Computed values

* Ca3I3P (space group I4_132, cubic), (100) surface plane, top layer Ca, then CaPI3, from the bulk band edges: r2SCAN+rVV10 surface ionization energy 5.06 eV
* Hf2N2O (space group P2_1/m, monoclinic): DFT (r2SCAN) gap slope with pressure -18.5 meV/GPa, calculated gap slope with log volume 3.19 eV, calculated least direct gap slope with log volume 3.81 eV, hydrostatic bulk modulus 173 GPa
* BaSn2Te3 (space group P-3m1, trigonal): r2SCAN and r2SCAN+rVV10 static dielectric constant 201.0
* MgSiP2 (magnesium silicon phosphide) (space group Pna2_1, orthorhombic): DFT (r2SCAN) mean phonon frequency (Mg) 245 cm-1, mean phonon frequency (Si) 351 cm-1, mean phonon frequency (P) 292 cm-1
* CeGdO2Te (space group I4mm): DFT (r2SCAN) energy above hull 7 meV/atom, cohesive energy 6.38 eV/atom, density 7.34 g/cm³, formation energy with spin-orbit coupling -3.190 eV/atom
* Cs2HgRb2Sb2 (space group R-3m, rhombohedral), biaxially strained by +1% in the (0001) plane: hybrid DFT (HSE06) electron effective mass 0.27 electron masses
* Ba2Pd3In6 (space group P-62m): DFT (r2SCAN) states at the Fermi level 0.45 per eV per atom
* Au2BaSiTe4 (space group I-42m, tetragonal): r2SCAN+rVV10 mean Bader basin volume (Ba) 28.3 Å³, mean Bader basin volume (Au) 29.1 Å³, mean Bader basin volume (Si) 15.8 Å³, mean Bader basin volume (Te) 36.2 Å³
* amorphous Ge50Sb15Sn5Te30: r2SCAN+rVV10 (remark: a learned potential made the glass) density 5.64 g/cm³
* Ag3F8Pu (space group C2/m, monoclinic): r2SCAN+U plasma frequency 0.42 eV, rms Fermi velocity 0.51 ×10⁵ m/s, resistivity times mean free path 153 ×10⁻¹⁶ Ω m², lowest plasma frequency 0.24 eV, highest plasma frequency 0.59 eV, resistivity times mean free path along best axis 79.5 ×10⁻¹⁶ Ω m²
* LaO7Si2Ti (space group C2, monoclinic): r2SCAN+U Curie temperature 1.5 K, mean field temperature 2.1 K, Curie Weiss temperature 2.1 K, magnon bandwidth 1.7 meV, spin wave stiffness 5.1 meV Å², exchange stiffness 0.02 pJ/m
* La2CuGaSe5 (space group Cmc21), Mg on La's site, site 4a at 0 0.12 0, in the growth that favours it most: r2SCAN+rVV10 with HSE06 band edges formation energy with Fermi level at valence band top (charge 0) 2.01 eV, formation energy with Fermi level at valence band top (charge -1) 2.04 eV
* Al2OZr3 (space group P4/mbm, tetragonal): hybrid DFT (HSE06) calculated band gap 0.00 eV
* ClDyO3Se (space group Pnma, orthorhombic), neutral V_O defect, 4c site (0.25, 0.25, 0.82), under O-rich conditions: DFT (r2SCAN) unrelaxed formation energy 3.50 eV, change of net moment without 4f moments 0.0 μB
* Al2GaSb3 (space group Cc, monoclinic): r2SCAN + SOC (remark: The undoped crystal's own electrons and holes change the coefficient by 10 μV/K or more up to 10¹⁸ per cm³ at 900 K, and the second set's often at heavier doping and lower temperature too. Those values hang on the gap, and on giving electrons and holes the same relaxation time. r2SCAN usually makes a gap too narrow. HSE06 gives these bands a gap of 1.35 eV) undoped conductivity over relaxation time (best conducting, 600 K) 0.00033 ×10¹⁸ per Ω m s, undoped conductivity over relaxation time (best conducting, 900 K) 0.020 ×10¹⁸ per Ω m s, undoped conductivity over relaxation time (second, 600 K) 0.00028 ×10¹⁸ per Ω m s, undoped conductivity over relaxation time (second, 900 K) 0.017 ×10¹⁸ per Ω m s, undoped conductivity over relaxation time (third, 600 K) 0.00027 ×10¹⁸ per Ω m s, undoped conductivity over relaxation time (third, 900 K) 0.017 ×10¹⁸ per Ω m s
* CN3Zr4 (space group R-3m, rhombohedral): DFT (r2SCAN) resistivity times mean free path along worst axis 12.1 ×10⁻¹⁶ Ω m²